DFT results

Crystal & Symmetry & Case & Theory & Remark & Result \\
\hline
BaCaFeN2 & C2/m, monoclinic & at 600 K & r²SCAN & - & cutoff frequency for 50% of the phonon heat transport in 100 nm grains 56 cm^-1; cutoff frequency for 90% of the phonon heat transport in 100 nm grains 128 cm^-1 \\
TiRuRhSn & F-43m, cubic & - & r²SCAN & - & E_form -0.63 eV/atom \\
monoclinic Ga2O3(100)/cubic GeTe(100) stack & - & - & r²SCAN+rVV10 & - & ideal work of separation (W_sep) 0.46 J/m²; minimum interfacial distance 3.16 angstrom; interface dipole Δ 0.65 eV \\
Ta3Ru3Cu4 & P3m1, trigonal & - & MACE-MPA-0 (machine-learned potential) & without LO-TO splitting & highest phonon wavenumber at q = 0 (without LO–TO splitting) 196 cm^-1 \\
TlAgSbBr6 & P-31c & - & r²SCAN+rVV10 & - & E_form -0.58 eV/atom \\
Ti8ON4 & P-4m2, tetragonal & - & r²SCAN & - & λe-ph 0.68; relative contribution of the three lowest phonon branches to λ 35 %; SC transition temperature (Tc) 5.8 K; superconducting Tc from anisotropic theory 6.1 K; Tc^McMillan 6.7 K; Tc (Allen-Dynes) 7.0 K \\
LaPS4 & I4_1/acd, tetragonal & - & r²SCAN+rVV10 & - & energy separation ΔE to the next valence band 0.00 eV \\
La3Au2Zn2Si4 & Immm, orthorhombic & - & r²SCAN & - & zz component of the Zn electric-field-gradient tensor in its principal axis system -3.60 ×10²¹ V/m²; EFG asymmetry parameter η at the Zn site 0.01; Zn quadrupolar coupling constant CQ (absolute value) 10.6 MHz; frequency of the uppermost Zn NQR line 3.19 MHz \\